formula & space group & theory & result \\
\hline
C$_{8}$H$_{5}$ClN$_{2}$O$_{2}$ & P2$_{1}$/c & r2SCAN+rVV10 & volume of the conventional unit cell 754.6 Å³; number of formula units Z 4; volume per atom 10.48 Å³ \\
FePtNi$_{6}$ & P4/mmm & optB88-vdW & unit cell volume (Z = 1) 92.91 Å³ \\
AlGaSb$_{2}$ & P-4m2 & DFT-PBE & unit cell volume (4 atoms) 120.6 Å³ \\
MgBeZnTe$_{3}$ & Imm2 & DFT (r2SCAN) & volume of the unit cell 337.7 Å³; number of formula units Z 2 \\
BaSrMg$_{5}$Ag$_{5}$ & Pmmm & SevenNet-0 (machine-learned potential) & unit cell volume 293.1 Å³; number of atoms in the cell 12 \\
Nb$_{5}$Si$_{3}$ & P6$_{3}$/mcm & DFT (r2SCAN) & conventional cell volume (16 atoms) 259.7 Å³ \\
Sr$_{2}$Cu$_{3}$O$_{5}$ & Cmmm & DFT (r2SCAN) & cell volume (20 atoms) 264.3 Å³ \\
Mg$_{2}$PdO$_{4}$ & Cmmm & DFT-PBEsol & unit cell volume (Z = 2) 151.4 Å³; volume per atom 10.82 Å³ \\
YHfNO$_{2}$ & I2$_{1}$2$_{1}$2$_{1}$ & r2SCAN+D3(BJ) & cell volume V 259.4 Å³; number of formula units Z 4 \\
CoPtSi$_{4}$ & P4/mmm & optB88-vdW & cell volume V 89.49 Å³; number of atoms in the cell 6; volume per atom 14.92 Å³ \\
C$_{4}$Cl$_{6}$Ge$_{2}$O$_{4}$Ru & P2$_{1}$/c & optB88-vdW & unit cell volume 728.2 Å³; number of formula units Z 2 \\
MgCdZn$_{4}$O$_{6}$ & R3 & WC & volume of the conventional unit cell (hexagonal axes) 446.8 Å³; number of formula units Z 3; volume per atom 12.41 Å³ \\